Calculated properties

1. Ca8PtN4 [F-43m]: DFT-r2SCAN cell volume V (Z = 4) 1173 Å³
2. Ga7AlTeSe7 [P3m1]: rev-vdW-DF2 cell volume V 411.4 Å³, number of formula units Z 1
3. CsAsO3 [Pbcm]: r2SCAN+rVV10 cell volume V 368.2 Å³, number of formula units Z 4
4. ZnIn2Se4 [Fd-3m]: r2SCAN+rVV10 cell volume V 1375 Å³, number of formula units Z 8
5. tetragonal WSi2 [I4/mmm]: DFT-r2SCAN cell volume V (6 atoms) 80.49 Å³, volume per atom 13.41 Å³
6. V2Ga2C [P63/mmc]: DFT-r2SCAN cell volume V (10 atoms) 130.6 Å³
7. TaNi [P4/nmm]: DFT-PBEsol cell volume V (4 atoms) 56.29 Å³
8. C10H12P2O8S2 [P-1]: r2SCAN+D3(BJ) cell volume V 380.9 Å³, number of formula units Z 1